Computed values

Task: estimate the r²SCAN+rVV10 result for NiZrTiS4 (nickel zirconium titanium sulfide) in Cm.
Answer: theoretical density 4.25 g/cm^3, formation energy with respect to competing phases 12 meV/atom and crystal binding energy relative to isolated atoms 5.48 eV atom⁻¹

Task: estimate the r²SCAN+rVV10 result for ScCuCdP2 (scandium copper cadmium phosphide) in P3m1.
Answer: formation energy per atom -0.71 eV atom⁻¹

Task: estimate the HSEsol result for Li2BaAs2 (lithium barium arsenide) in P4/mmm.
Answer: magnetic moment 0.00 μ_B/atom

Q: What does r²SCAN fit to orders, mean field give for VCaHO2 in I4/mcm (transition: Néel)?
A: The T_N^MF (total-energy mapping) is 733 K.

Q: What does DFT (PBEsol) give for zinc-blende ZnSe in F-43m (at 1.5 GPa)?
A: The electron effective mass is 0.10 m₀.
In the lab, ZnSe (F-43m) at ambient pressure shows an electron mass of 0.147 m_e (single crystal, polaron mass, two-photon magnetoabsorption).

Q: What does r²SCAN+rVV10 give for Pt2H in Cm (no spin)?
A: The average volume per atom is 11.9 A^3/atom.

Q: What does DFT (PBE) give for FeRh3N in P4/mmm?
A: The theoretical density is 10.05 g/cm^3, the formation energy with respect to competing phases is 248 meV/atom, the crystal binding energy relative to isolated atoms is 5.28 eV atom⁻¹ and the DOS at the Fermi level is 1.21 per eV per atom.

Q: What does DFT (PBEsol) give for CaAl2Si2-type Mg2BaAs2?
A: The formation energy per atom is -0.96 eV atom⁻¹.